Calculated properties

r²SCAN run on Sr2CePaN4 (space group P2/m) finished: sizes of spin moments (with spin-orbit coupling, Ce) = 0.64 μB, net spin moment (with spin-orbit coupling) = 0.85 μB per formula unit
r2SCAN+U+rVV10 run on HgMn3I8 (space group R-3m) finished: sizes of spin moments (with spin-orbit coupling, Mn) = 4.63 μB
r2SCAN+rVV10 run on K2Cu2NpTe4 (space group C2/m) finished: sizes of spin moments (with spin-orbit coupling, Np) = 3.18 μB
r2SCAN+rVV10 run on Cs2NpO2Cl4 (space group C2/m) finished: sizes of spin moments (with spin-orbit coupling, Np) = 0.75 μB, net spin moment (with spin-orbit coupling) = 0.93 μB per formula unit
r2SCAN+rVV10 run on TlCoUSe3 (space group Cmcm) finished: sizes of spin moments (with spin-orbit coupling, Co) = 1.87 μB, sizes of spin moments (with spin-orbit coupling, U) = 1.87 μB
r²SCAN run on Y4CoSn (space group C2/c) finished: sizes of spin moments (with spin-orbit coupling, Y) = 0.15 μB, sizes of spin moments (with spin-orbit coupling, Co) = 1.12 μB
r2SCAN+rVV10 run on CsPuH2Cl8 (space group P-1) finished: sizes of spin moments (with spin-orbit coupling, Pu) = 2.94 μB
r2SCAN+rVV10 run on KOs2O8 (space group P-1) finished: sizes of spin moments (with spin-orbit coupling, Os) = 0.15 μB, net spin moment (with spin-orbit coupling) = 0.97 μB per formula unit